Simulation summary

| compound | space group | functional | remark | result |
|---|---|---|---|---|
| In2BiSbTe6 | Pm, monoclinic | rVV10 | - | unit cell volume (Z = 1) 338.8 Å³ |
| Sr3Rh6As5 | Pmmn | DFT (r2SCAN) | - | unit cell volume 532.6 Å³; number of formula units Z 2 |
| aurivilliusite (Hg2OI) | - | r2SCAN+rVV10 | - | volume of the unit cell 805.1 Å³; number of atoms in the cell 32 |
| Bi6Sn3SbAs2 | C2/m, monoclinic | optPBE-vdW | - | volume of the conventional unit cell 751.4 Å³; number of formula units Z 2 |
| intermetallic Fe3Zn | Fm-3m, cubic | optPBE-vdW | - | unit cell volume 195.2 Å³; number of atoms in the cell 16; volume per atom 12.20 Å³ |
| scandium silver germanide (ScAgGe) | P63mc, hexagonal | BEEF-vdW | - | cell volume 116.3 Å³; number of formula units Z 2; volume per atom 19.39 Å³ |
| intermetallic CoRh2Zn | Fm-3m, cubic | DFT (r2SCAN) | - | conventional cell volume (16 atoms) 210.9 Å³ |
| rubidium iron molybdenum oxide (RbFeMo2O8) | P-3m1, trigonal | PBE+D3 | D3 may have made this false | unit cell volume (Z = 1) 218.0 Å³ |
| magnesium niobium silicide (MgNb2Si2) | P4/mbm, tetragonal | DFT (r2SCAN) | - | unit cell volume 160.1 Å³; number of atoms in the cell 10 |
| NbS2Cl2 | C2/m | HSEsol | - | unit cell volume (20 atoms) 461.8 Å³; volume per atom 23.09 Å³ |
| Cs2TeCl4Br2 | I4/mmm, tetragonal | hybrid DFT (HSE06) | - | unit cell volume 651.1 Å³; number of formula units Z 2 |
| intermetallic TaRhCoCu | F-43m, cubic | DFT (LDA) | - | volume of the unit cell 205.1 Å³; number of formula units Z 4; volume per atom 12.82 Å³ |
| hafnium zirconium nitride (HfZrN2) | Pmmn, orthorhombic | DFT (r2SCAN) | - | conventional cell volume 94.33 Å³; number of formula units Z 2 |
| intermetallic Sr3PtIn3Sn2 | P-62m, hexagonal | DFT-PBEsol | - | volume of the conventional unit cell (Z = 1) 241.9 Å³ |
| lanthanum gadolinium selenide (La4GdSe5) | R-3m, rhombohedral | r2SCAN+rVV10 | - | unit cell volume (hexagonal axes) 819.9 Å³; number of atoms in the cell 30; volume per atom 27.33 Å³ |
| CuNiO2 | I41/amd | DFT (r2SCAN) | - | volume of the conventional unit cell 149.0 Å³; number of formula units Z 4 |